Simulation summary

Hf3Ti2In4 (C2/m, No. 12) was studied in r²SCAN, where its average Hf Bader charge equals 0.67 e, its average Ti Bader charge equals 0.79 e and its average In Bader charge equals -0.89 e.

Al2SeSBr2 (Cm, No. 8) was studied in r2SCAN+rVV10, where its average Al Bader charge equals 2.31 e, its average Se Bader charge equals -1.48 e, its average S Bader charge equals -1.57 e and its average Br Bader charge equals -0.79 e.

CdMn7O12 (Im-3) was studied in r2SCAN+U, where its average Cd Bader charge equals 1.39 e, its average Mn Bader charge equals 1.85 e and its average O Bader charge equals -1.20 e.

RbK2AsCl6 (R3) was studied in r2SCAN+rVV10, where its average Rb Bader charge equals 0.86 e, its average K Bader charge equals 0.87 e, its average As Bader charge equals 1.39 e and its average Cl Bader charge equals -0.67 e.